## tetragonal NaClF (space group I4/mmm, No. 139)
DFT (PBEsol) results
mean electron mass: 0.89 m_e

## monoclinic K2AuI (space group P21/m, No. 11)
r2SCAN+rVV10 results
mean electron mass: 0.54 m_e